Simulation summary

La6Ru2RhAu (R3) by DFT (r2SCAN) → energy above the ground-state hull 81 meV atom⁻¹, E_coh 4.96 eV per atom, N(EF) 0.55 per eV per atom, Sommerfeld parameter γ from the bare DOS at EF 12.9 mJ/(mol K²), density 7.34 g/cm³, formation energy per atom including spin-orbit coupling -0.458 eV per atom
SrZnSb (C2/m) by r2SCAN+rVV10 → heat capacity at constant volume (50 K) 35.4 J/(mol K), heat capacity at constant volume (100 K) 59.7 J/(mol K), heat capacity at constant volume (200 K) 70.5 J/(mol K), heat capacity at constant volume (298 K) 72.9 J/(mol K), heat capacity at constant volume (600 K) 74.4 J/(mol K), heat capacity at constant volume (1000 K) 74.7 J/(mol K)
Ru2Ga (I4/mmm) by DFT (r2SCAN) → energy above the ground-state hull 65 meV atom⁻¹, E_coh 5.30 eV per atom, N(EF) 0.65 per eV per atom, Sommerfeld parameter γ from the bare DOS at EF 4.56 mJ/(mol K²), density 10.92 g/cm³
Y₃Fe₈Ni (R3̄m) by DFT (r2SCAN) → energy above the ground-state hull 28 meV atom⁻¹, E_coh 4.58 eV per atom, N(EF) 0.54 per eV per atom, Sommerfeld parameter γ from the bare DOS at EF 15.2 mJ/(mol K²), density 6.85 g/cm³